crystal	space group	theory	result
thiogallate-type cadmium thioaluminate	-	r²SCAN+rVV10	cell volume V (Z = 2) 312.5 Å³; volume per atom 22.32 Å³
C₁₁H₁₂ClFN₂O₂	P-1, No. 2	r²SCAN+rVV10	cell volume V (58 atoms) 541.7 Å³; volume per atom 9.340 Å³